First-principles data

ilmenite-type cadmium metagermanate, at 300 K | DFT-r2SCAN | cubic anharmonic force as a percentage of the harmonic force at classical thermal displacements 13 | four-phonon percentage of the total scattering rate of heat-carrying phonons 7 | percentage of lattice thermal conductivity from wave-like tunnelling 3
CsK$_{2}$P (Fm$\bar{3}$m, #225) | PET-MAD-S 1.6 (machine-learned potential) | minimum optical phonon frequency ω$_{min}$ at the Γ point (imaginary modes negative) 76.85 cm⁻¹
Y$_{2}$NbPt$_{3}$Ge$_{4}$ (P$\bar{4}$m2, #115) | DFT-r2SCAN | ħω_p 3.32 eV | Fermi velocity v$_{F}$ (rms) 4.89 ×10⁵ m/s | bulk resistivity × electron mean free path 24.9 ×10⁻¹⁶ Ω m² | ħω_p,min 1.03 eV | largest principal value of ω$_{p}$ 4.00 eV | best-axis ρλ 17.2 ×10⁻¹⁶ Ω m²
Zn3In2Se6 (R3) | r2SCAN+rVV10 | C$_{11}$ 80.2 GPa | C$_{12}$ 35.8 GPa | C$_{13}$ 22.6 GPa | C$_{33}$ 94.3 GPa | C$_{44}$ 18.1 GPa | C$_{14}$ 0.0 GPa
Ba$_{2}$AgAuP$_{2}$ (P$\bar{6}$m2, #187) | r2SCAN+rVV10 | ε$_{2}$^inter(0.5 eV) 7.1 | ε$_{2}$^inter(0.75 eV) 4.5 | ε$_{2}$^inter(1 eV) 3.5 | ε$_{2}$^inter(1.25 eV) 3.3 | ε$_{2}$^inter(1.5 eV) 4.8 | ε$_{2}$^inter(2 eV) 9.5
HgGeSe (P3m1, #156), hole-type charge carriers | r2SCAN + spin-orbit coupling (remark: The undoped crystal's own electrons and holes change the coefficient by 10 μV/K or more up to 10¹⁹ per cm³ at 300 K, up to 10²⁰ at 600 K and up to 10²⁰ at 900 K, and the second set's often at heavier doping and lower temperature too. Those values, of which some even have their sign reversed, hang on the gap, and on giving electrons and holes the same relaxation time. r2SCAN usually makes a gap too narrow. HSE06 gives these bands a gap of 0.20 eV) | maximum PF/τ at room temperature 8.3 ×10¹⁰ W/(m K² s) | maximum PF/τ at 600 K 19 ×10¹⁰ W/(m K² s) | maximum PF/τ at 900 K 29 ×10¹⁰ W/(m K² s)
Ba4Sn3O10 (I4/mmm), F on O's site, site 4e at 0 0 0.21, in the growth that favours it most | r2SCAN with HSE06 band edges | defect formation energy ΔH$_{D}$,q (q = +1, E$_{F}$ = E$_{V}$) -2.28 eV
Ba2SrIn (P4/mmm) | DFT-PBEsol | bulk elastic modulus 14 GPa